Computed values

orthorhombic O₁₇Pb₁₅Ti (space group Pmm2) / r2SCAN+rVV10 and r2SCAN (remark: signs depend on the cell's orientation) / piezoelectric strain coefficient d15 9.7 pC/N / piezoelectric strain coefficient d24 5.9 pC/N / piezoelectric strain coefficient d31 2.9 pC/N / piezoelectric strain coefficient d32 -3.6 pC/N / piezoelectric strain coefficient d33 7.5 pC/N
hexagonal Al₁₂CaO₁₉ (space group P6₃mc) / r2SCAN (remark: signs depend on the cell's orientation) / piezoelectric strain coefficient d15 -2.8 pC/N / piezoelectric strain coefficient d31 -0.7 pC/N / piezoelectric strain coefficient d33 3.5 pC/N
tetragonal FeGa₂Se₄ (space group P4̄2m) / r2SCAN and PBEsol+U (remark: signs depend on the cell's orientation) / piezoelectric strain coefficient d14 0.6 pC/N / piezoelectric strain coefficient d36 -2.5 pC/N
Ba2GeSi3O10 (space group P21) / r2SCAN (remark: signs depend on the cell's orientation) / piezoelectric strain coefficient d14 0.2 pC/N / piezoelectric strain coefficient d16 0.8 pC/N / piezoelectric strain coefficient d21 0.4 pC/N / piezoelectric strain coefficient d22 -0.5 pC/N / piezoelectric strain coefficient d23 -0.1 pC/N / piezoelectric strain coefficient d25 1.0 pC/N
CuAu-ordered InAlAs2 (space group P-4m2) / r2SCAN+rVV10 and r2SCAN (remark: signs depend on the cell's orientation) / piezoelectric strain coefficient d15 0.8 pC/N / piezoelectric strain coefficient d31 0.3 pC/N
orthorhombic BeMgO₂ (space group Pna2₁) / r2SCAN (remark: signs depend on the cell's orientation) / piezoelectric strain coefficient d15 -5.6 pC/N / piezoelectric strain coefficient d24 -3.3 pC/N / piezoelectric strain coefficient d31 -3.4 pC/N / piezoelectric strain coefficient d32 -6.3 pC/N / piezoelectric strain coefficient d33 10.8 pC/N
monoclinic GaInSe₂Te₂Zn (space group C2) / r2SCAN+rVV10 and r2SCAN (remark: signs depend on the cell's orientation) / piezoelectric strain coefficient d14 -1.2 pC/N / piezoelectric strain coefficient d16 -5.5 pC/N / piezoelectric strain coefficient d21 -2.2 pC/N / piezoelectric strain coefficient d22 -1.1 pC/N / piezoelectric strain coefficient d23 3.5 pC/N / piezoelectric strain coefficient d25 -3.2 pC/N
Al4C2SeS (space group I-4) / r2SCAN (remark: signs depend on the cell's orientation) / piezoelectric strain coefficient d14 0.8 pC/N / piezoelectric strain coefficient d15 -0.2 pC/N / piezoelectric strain coefficient d31 -0.4 pC/N / piezoelectric strain coefficient d36 2.3 pC/N
rhombohedral AlAsGaP (space group R3m) / r2SCAN (remark: signs depend on the cell's orientation) / piezoelectric strain coefficient d15 -1.0 pC/N / piezoelectric strain coefficient d22 -0.8 pC/N / piezoelectric strain coefficient d31 -0.5 pC/N / piezoelectric strain coefficient d33 1.0 pC/N